{"formula": "SrNbP2O8", "sg": "C2/m, No. 12", "xc": "WC", "unit cell volume [Å³]": 320.6, "number of atoms in the cell": 24}
{"formula": "PbSb2O6-type SrSb2O6", "sg": "P-31m", "xc": "r2SCAN", "volume of the unit cell (Z = 1) [Å³]": 130.9}
{"formula": "BaSrZr2O6", "sg": "Fm-3m, No. 225", "xc": "PBEsol", "cell volume V [Å³]": 575.4, "number of formula units Z": 4}
{"formula": "KNbS4", "sg": "C2/c, No. 15", "xc": "r2SCAN+rVV10", "conventional cell volume (24 atoms) [Å³]": 627.4}